Simulation summary

Formula & Space group & Theory & Result \\
\hline
rhombohedral VMg$_4$O$_5$ & R$\bar{3}$m & r2SCAN & unit-cell volume (hexagonal axes, Z = 3) 283.2 Å³; volume per atom 9.440 Å³ \\
tetragonal Mo$_2$KRbF$_6$ & I4/mmm & r2SCAN+U & unit-cell volume 367.4 Å³; number of atoms in the cell 20 \\
tetragonal sodium perrhenate (NaReO$_4$) & I4$_1$/a & r2SCAN & unit-cell volume (24 atoms) 330.7 Å³ \\
tetragonal CuBaGe$_3$ & I4mm & PET-OMat-S (machine-learned potential) & unit-cell volume 218.4 Å³; number of atoms in the cell 10; volume per atom 21.84 Å³ \\
tetragonal AlTi$_2$HfB & P4/mmm & LDA & unit-cell volume (5 atoms) 79.32 Å³ \\
orthorhombic SnAu$_6$Ge & Pmm2 & PBEsol & unit-cell volume (8 atoms) 142.9 Å³ \\
trigonal GaInP$_2$ & P3m1 & SevenNet-0+D3(BJ) (machine-learned potential) & unit-cell volume 91.01 Å³; number of formula units Z 1 \\
RbMgAsBr6 & P312 & r2SCAN+SOC & unit-cell volume 317.8 Å³; number of atoms in the cell 9 \\
tetragonal Au$_2$Zr & I4/mmm & SevenNet-l3i5 (machine-learned potential) & unit-cell volume (6 atoms) 115.8 Å³ \\
LiNiO4Sb & Imma, orthorhombic & r2SCAN+rVV10 & unit-cell volume 308.8 Å³; number of formula units Z 4; volume per atom 11.03 Å³ \\
Lu3O4Cl & R-3m & HSE06 & unit-cell volume (hexagonal axes) 364.1 Å³; number of atoms in the cell 24 \\
TaW4Mo4 & I4/mmm & EAM (force field) & unit-cell volume 288.5 Å³; number of formula units Z 2 \\
monoclinic SnCu$_3$BiS$_4$ & Pm & r2SCAN+rVV10 & unit-cell volume 1490 Å³; number of formula units Z 8 \\
hexagonal Co$_3$Zr$_3$Ge$_3$H$_2$ & P$\bar{6}$2m & r2SCAN & unit-cell volume (Z = 1) 141.7 Å³; volume per atom 12.88 Å³ \\
SnMoSSe3 & Pm & rVV10 & unit-cell volume (6 atoms) 145.8 Å³; volume per atom 24.30 Å³ \\
trigonal CuNiRu & P3m1 & PBE & unit-cell volume (3 atoms) 37.28 Å³ \\